Calculated properties

| Compound | Symmetry | Case | Method | Remark | Result |
|---|---|---|---|---|---|
| Au4Cu5 | I4/mmm | Pt substituting for Cu (next to 6 Au and 6 Cu), 1 in 15 | MS-B86bl | doubtful: it includes the strain energy of another functional's geometry | substitutional energy -0.05 eV |
| Ba5SrB2P2O6 | P-6m2 | - | PBEsol | doubtful | mh* (harmonic average over directions) 0.806 m₀ |